When Cd3SSe2 in #119 is calculated with r²SCAN+D3(BJ), the calculated direct band gap is 1.146 eV. We ran HSE06 on CdSb2S3I2 in #12 and found that its calculated VBM–CBM gap is 1.9 eV. When TaMoN2 in #187 is calculated with r2SCAN, the average volume per atom is 10 Å^3/atom. We ran PET-OMAD-S+D3(BJ) (machine-learned potential) on a freestanding sheet of ZrPCl in #156 (3-layer slab) and found that its cleaving energy is 0.6 J/m^2. We ran r2SCAN on CuAgBr2 in P4/mmm (remark: doubtful: the cell and its end members may not have kept one structure) and found that its mixing energy relative to AgBr and CuBr in the Fm-3m structure is 45.60 meV/atom. When YVO2Se2 in #115 is calculated with MACE-MPA-0 (machine-learned potential) (remark: doubtful: it relaxed to a cell whose proportions differ from the given one's by over 8%), the lowest zone-center optical phonon frequency (negative if imaginary) is -29.13 cm⁻¹. When Sr3Bi2Fe2O9 in #44 is calculated with r2SCAN, the average volume per atom is 15 Å^3/atom. When CuIr in #123 is calculated with PBEsol, the θD from the mean sound velocity is 318.8 K. We ran PBE on Cs2MgGeSe4 in C2 and found that its calculated VBM–CBM gap is 1.9 eV. We ran r2SCAN on Au5In in R32 and found that its average volume per atom is 18 Å^3/atom. We ran r2SCAN on ScIrSi3 in #107 and found that its average volume per atom is 16 Å^3/atom. We ran PET-MAD-S 1.6 (machine-learned potential) on Ti2CSi in #166 and found that its average volume per atom is 13 Å^3/atom. We ran r2SCAN on CoMn2NbO6 in #146 and found that its maximum local moment m_max is 3.89 Bohr magnetons, its saturation magnetisation μ_0M_s is 0.65 T and its energy gain of the FM state over the most stable alternative spin configuration is -95 meV per magnetic atom. When KCuH3 in #139 is calculated with r2SCAN, the calculated Kane energy EP of the lowest direct interband transition is 2.90 eV. When SrAl2ZrO6 in #121 is calculated with MACE-MPA-0 (machine-learned potential), the lowest zone-center optical phonon frequency (negative if imaginary) is -240.1 cm⁻¹. We ran r2SCAN on PbHfO3 in #108 and found that its formation energy per atom is -2.8 eV per atom. When MgIn in P-6m2 is calculated with r2SCAN, the ρ_calc is 4.90 g/cm3, the decomposition energy ΔEd (compound minus competing phases) is 53 meV/atom, the cohesion energy is 2.14 eV per atom and the DOS(EF) is 0.40 per eV per atom. Experimentally, Rb3Bi2Br9 (phase not stated) has a density of 4.51 g/cm³ (single crystal). We ran r2SCAN on Rb3Bi2Br9 in #1 and found that its ρ_calc is 3.91 g/cm3, its decomposition energy ΔEd (compound minus competing phases) is 25 meV/atom and its cohesion energy is 2.70 eV per atom. We ran the Bethe-Salpeter equation (on r²SCAN's bands) on o-LiBH4 (gap: G0W0) and found that its lowest singlet exciton binding energy from the Bethe–Salpeter equation is 1.812 eV, its energy of the first bright exciton relative to the lowest singlet exciton is 60 meV, its energy of the first non-dark singlet exciton relative to the lowest singlet is 60 meV, its total oscillator strength of the lowest bright exciton is 6.85 per nm³, its lowest bright exciton oscillator strength for optimally polarised light is 20.6 per nm³ and its singlet–triplet energy gap ΔEST is 471.5 meV. We ran PBEsol+DMFT at 600 K with a fixed double counting on LiMg3Mn2Te6 in #1 (double counting: fixed, kelvin: 600) and found that its spectral weight on magnetic ions normalised to the total at the poorer edge of the DMFT energy gap, assigned 0 if there is no gap or a broad band sets it is 0.0 %. We ran PBEsol on BaHgO2 in R-3m and found that its compression modulus is 52 GPa. When perovskite CaCoH3 is calculated with PBEsol, the maximum local moment m_max is 0.95 Bohr magnetons, the saturation magnetisation μ_0M_s is 0.00 T and the energy gain of the FM state over the most stable alternative spin configuration is -29 meV per magnetic atom. When ScAl3C2O2 in R-3m is calculated with r2SCAN, the ρ_calc is 3.48 g/cm3 and the decomposition energy ΔEd (compound minus competing phases) is 80 meV/atom. We ran HSE06 on Ba2CuBi in #225 and found that its formation energy per atom is -0.6 eV per atom. When 2H-SnS2 in P-3m1 is calculated with HSE06+D3, the average volume per atom is 22 Å^3/atom. We ran PBEsol on TaNbO4 in #47 (uniaxially strained by +0.5% along [010]) and found that its density of states within about 0.4 eV of the Fermi energy is 0.424 states/eV per atom, its energy difference ΔE with respect to the unstrained lattice is 0.358 meV/atom and its uniaxial stress (tension positive) is 2.344 GPa. We ran r2SCAN on Ti4GaCN2 in P63/mmc and found that its magnetic moment is 0.0 μB/atom. When LaMgBeH7 in #1 is calculated with r2SCAN, the ρ_calc is 3.06 g/cm3, the decomposition energy ΔEd (compound minus competing phases) is 41 meV/atom and the cohesion energy is 2.92 eV per atom. We ran r²SCAN+U on LaFe4Al3O12 in #1 and found that its formation energy per atom is -2.5 eV per atom. We ran linear response in PBEsol on L10 PtZn in #123 and found that its electron-phonon mass enhancement parameter λ is 0.15. We ran r2SCAN on LiSbF6 in Fm-3m and found that its formation energy per atom is -2.7 eV per atom. When NaPO2F2 in #113 is calculated with rev-vdW-DF2, the ρ_calc is 2.10 g/cm3 and the decomposition energy ΔEd (compound minus competing phases) is 40 meV/atom.